Calculated properties

* CoSe2 (C2/m): r2SCAN stiffness coefficient c11 229 GPa, stiffness coefficient c12 56.5 GPa, stiffness coefficient c13 60.7 GPa, stiffness coefficient c22 200 GPa, stiffness coefficient c23 48.2 GPa, stiffness coefficient c33 146 GPa
* β-Al2TiO5 (011) surface (Cmcm), O termination above TiO, from the bulk band edges: r2SCAN surface ionisation energy 7.11 eV
* YBi2ScO6 (R3): r2SCAN stiffness coefficient c15 -8.3 GPa
* Cu8Al (I4/mmm): EAM (force field) single-crystal elastic constant C44 45.16 GPa, Poisson's ratio (Voigt–Reuss–Hill average) 0.381, longitudinal sound velocity vl (polycrystalline) 4.064 km/s, transverse sound velocity vt of the polycrystalline aggregate 1.785 km/s, elastic-constant Debye temperature TD 259.7 K
* LiFePO4 (Pnma), using the r2SCAN+U-optimized structure: r2SCAN0 theoretical direct gap Eg^dir 5.39 eV
* KTaO3/SrHf0.5Ti0.5O3 on KTaO3(001): a dielectric-dependent hybrid + spin-orbit coupling valence-band edge of KTaO3 above that of SrHf0.5Ti0.5O3 0.111 eV, theoretical energy gap of KTaO3 3.775 eV, theoretical energy gap of SrHf0.5Ti0.5O3 4.735 eV
* Zr2ZnN (P63/mmc), neutral zirconium-site vacancy, 32-atom supercell: HSE06 DOS within ~0.4 eV of EF 0.375 states/eV per atom
* K(110)/ruthenium diboride-structured RuB2(110) interface: r2SCAN+rVV10 interfacial work of separation 1.40 J/m^2, work of adhesion (limited to the metal's work of cohesion) 0.26 J/m^2, θc 0 degrees, interfacial separation 2.48 Å
* TiGeP2O (Cc): CAM-B3LYP+SOC lowest ω_opt(Γ) (< 0 if imaginary) 81.43 cm-1
* InSnMoO6 (P42nm): r2SCAN+U E_above_hull 18 meV/atom, density ρ 6.52 g cm⁻³, formation energy per atom including spin-orbit coupling -1.949 eV/atom
* ZrCuSn (P63/mmc): r2SCAN formation energy -0.41 eV/atom
* CeHg3Se2F6 (C2/m): r2SCAN+rVV10 Se 4p orbital occupancy per atom 4.5, centre of gravity of the occupied Se 4p states with respect to the top of the valence band -1.98 eV, F 2p orbital occupancy per atom 5.5, centre of gravity of the occupied F 2p states with respect to the top of the valence band -2.90 eV
* LaAuAl5 (P4/mmm): r2SCAN K0 80 GPa
* YMoO3 (Pnma): r2SCAN+U density ρ 6.25 g cm⁻³, formation energy with respect to competing phases -11 meV/atom
* Ba3ZnSi2 (P21/c): r2SCAN K0 26 GPa
* Y3AuAl3Sn2 (P-62m): r2SCAN K0 79 GPa
* farringtonite-type Co3(PO4)2 (P21/c): r2SCAN+U average frequency weighted by the Co partial VDOS 206 cm-1, average frequency weighted by the P partial VDOS 641 cm-1, average frequency weighted by the O partial VDOS 514 cm-1
* Ga2Se5 (C2/m), electrons as charge carriers: r2SCAN + spin-orbit coupling (PF/τ)_max (300 K, abs(S) ≥ 100 μV/K) 6.2 ×10¹⁰ W/(m K² s)
* CsHg2InSe4 (I222): PET-MAD-S 1.6+D3(BJ) (machine-learned potential) formation energy -0.70 eV/atom
* ZnGeP2 (P-4m2): r2SCAN net spin moment 0.00 Bohr magnetons per atom
* Ca3Zn2Ga (P-3m1): r2SCAN formation energy -0.33 eV/atom
* Ni2Zn3 (P4/mmm): r2SCAN L* value 81, CIE a* -1, CIELAB yellow-blue coordinate b* 14, C*ab 14
* Al2Cu2S2TeSe (Cm): r2SCAN lowest ω_opt(Γ) (< 0 if imaginary) 51.54 cm-1
* Y2Ir2In3 (C2/m): r2SCAN interband imaginary permittivity ε″ at 0.5 eV 37, interband imaginary permittivity ε″ at 0.75 eV 33, interband imaginary permittivity ε″ at 1 eV 33, interband imaginary permittivity ε″ at 1.25 eV 30, interband imaginary permittivity ε″ at 1.5 eV 17, interband imaginary permittivity ε″ at 2 eV 13